We ran r2SCAN+rVV10 on Pbam Ca2SnO4(101) on Fm-3m Rb2O(110) and found that its work of separation is 1.09 J/m², its shortest distance across the interface is 2.19 Å and its dipole potential step across the interface is 1.14 eV.

When rhombohedral SrYMg₂Ni₈ intermetallic (R3m) is calculated with r2SCAN, the V/N is 14 Å³/atom.

When YbTe (Fm-3m) is calculated with optB88-vdW, the aggregate shear modulus is 29.2 GPa, the polycrystalline Young's modulus E is 70.9 GPa, the ν (polycrystalline) is 0.213, the C11 is 109 GPa, the C12 is 7.1 GPa and the C13 is 7.1 GPa.

We ran HSE06 on the (111̄) surface plane of beta-Ni₂P₂O₇ (outermost layer 2 O, subsurface P, from the bulk band edges) and found that its conduction band minimum below the vacuum level is 5.0 eV.

We ran r2SCAN on orthorhombic silver vanadium selenide (AgVSe₂) (Pbcm) and found that its hole effective mass along the b axis is 2.0 m₀, its hole mass along the a-axis is 3.6 m₀ and its c-axis hole effective mass is 14 m₀.

We ran PBEsol on orthorhombic strontium tin selenide (SrSn₃Se₄) (Cmmm) and found that its lowest optical phonon frequency at Γ (imaginary shown as negative) is -33.84 1/cm.

When hexagonal PtCo₄In intermetallic (P6̄m2) is calculated with OFR2, the density of states within about 0.2 eV of the Fermi energy is 1.236 states/eV per atom, the degree of spin polarisation around EF is -68.14 % and the maximum atom-resolved spin moment is 1.750 μ_B.

We ran r2SCAN+D4 on the (001) surface plane of tetragonal Te (I4/mmm) and found that its surface formation energy is 0.1 J/m².

We ran HSE06 on the (001) surface plane of monoclinic ZnSnSbP (Cc) (outermost layer half a layer of SbP, subsurface ZnSn, from the bulk band edges) and found that its surface ionization energy is 5.0 eV.

When tetragonal lanthanum nickel phosphide (LaNiP) (I4₁md) is calculated with r2SCAN, the interband ε2 at 3 eV is 9.0 and the interband ε2 at 5 eV is 8.3.

When hexagonal Sc₂O₂Se (P6₃/mmc) is calculated with r2SCAN, the 3d-projected electron count per Sc site in the occupied bands is 1.3, the barycentre of the filled part of the Sc 3d band referenced to the valence band edge Ev is -4.08 eV, the 2p-projected electron count per O site in the occupied bands is 5.0, the barycentre of the filled part of the O 2p band referenced to the valence band edge Ev is -4.47 eV, the 4p-projected electron count per Se site in the occupied bands is 4.8 and the barycentre of the filled part of the Se 4p band referenced to the valence band edge Ev is -2.54 eV.

We ran r2SCAN on ZrTiPd4 (Cmcm) and found that its L* (CIELAB colour) is 76, its CIELAB a* (+ red, − green) is 1, its CIELAB b* is -2 and its C* (CIELAB color) is 3.

When orthorhombic La₄Au₃In intermetallic (Pmm2) is calculated with r2SCAN, the (ρλ)_max (worst transport axis) is 37.9 ×10⁻¹⁶ Ω m² and the degree of transport spin polarisation is -9 %.

When tetragonal Ti₃FeCo₂ intermetallic (P4/mmm) is calculated with r2SCAN, the saturation magnetization is 0.27 T and the degree of spin polarisation at the Fermi energy is 61 %.

We ran r2SCAN on the (0001) surface plane of rhombohedral SrGa₂Sb₂O₇ (R32) (outermost layer half a layer of O, subsurface Sb) and found that its surface relaxation Δz of the outer O atoms (relative to the slab center, outward positive) is -0.53 Å.

We ran B3LYP on orthorhombic aluminum tungsten oxide (Al₂W₃O₁₂) (Pbcn) and found that its theoretical minimum direct energy gap is 6.40 eV.

When zircon-type ZrSiO₄ is calculated with r2SCAN, the net magnetization is 0.0 Bohr magnetons per atom.

We ran r2SCAN on Hf2TiPd9 (P4/mmm) and found that its Fermi-level density of states is 0.16 per eV per atom.

We ran r2SCAN on orthorhombic TaZnGa intermetallic (Amm2) and found that its optical reflectivity R at 450 nm is 49 %, its optical reflectivity R at 550 nm is 53 %, its optical reflectivity R at 633 nm is 54 % and its optical reflectivity R at 650 nm is 54 %.

We ran r2SCAN+rVV10 on orthorhombic InGaSeS₂ (Cmc2₁) (at 600 kelvin) and found that its median velocity of phonons carrying heat along the worst-conducting direction is 1.4 km/s and its median lifetime of heat-carrying phonons along the direction of lowest thermal conductivity is 35 ps.

We ran r2SCAN+U on cubic bismuth copper oxide (BiCu₃O₄) (Pm3̄n) and found that its saturation magnetization is 0.25 T and its degree of spin polarisation at the Fermi energy is -100 %.

We ran WC on tetragonal Sr₂SiO₄ (I4/mmm) and found that its lowest optical phonon frequency at Γ (imaginary shown as negative) is 145.2 1/cm.

We ran HSE06 on C5H9Cl2N3 (P21/c) and found that its theoretical minimum direct energy gap is 4.15 eV and its theoretical SOC-corrected band gap is 4.15 eV.

We ran r2SCAN+rVV10 on Fr2PoS2 (Cmc21) and found that its 6p-projected electron count per Po site in the occupied bands is 3.7, its 3p-projected electron count per S site in the occupied bands is 4.9 and its barycentre of the filled part of the S 3p band referenced to the valence band edge Ev is -1.76 eV.

When černýite (Cu₂CdSnS₄) is calculated with r2SCAN with HSE06 band edges, the p-type Fermi-level pinning energy relative to the valence band maximum is 0.20 eV and the n-type doping limit below the CBM is 0.22 eV.

When Sc2CuGe2 (C2/m) is calculated with r2SCAN, the Fermi-level density of states is 0.47 per eV per atom.

We ran r2SCAN on Mo₃P on CdTe(001) and found that its interfacial energy is 1.01 J/m².

When the (10-14) surface of MgMn(CO3)2 (R-3) (ending in O over O and MgMnC2O2) is calculated with r2SCAN+U, the surface relaxation Δz of the outer O atoms (relative to the slab center, outward positive) is -0.06 Å.

We ran r2SCAN+rVV10 on triclinic TlSbH₂Cl₈ (P1̄) and found that its E_f is -0.9 eV per atom.

We ran HSE06 on interstitial Cu in amorphous HfSiO4 (mean over sites) (remark: this method missed its lab check; a learned potential made the glass) and found that its unrelaxed charge transition level from E_VBM, -1 → 0 in the -1 geometry is 2.17 eV and its vertical defect level below Ec, charge state -1 to 0 is 3.77 eV.

We ran r2SCAN on Li2PuMo2O10 (P-1) and found that its average electron effective mass is 23.00 m₀.

When kozyrevskite (Cu₄O(AsO₄)₂) is calculated with r2SCAN, the net magnetization is 0.0 Bohr magnetons per atom.